Calculated properties

compound & space group & functional & wavelength of the dip in reflectivity [nm] & dip reflectance [%] \\
\hline
LaSc2Ru & P4/mmm & r2SCAN & 430 & 43 \\
TiSeS & R3m & r2SCAN+rVV10 & 470 & 24 \\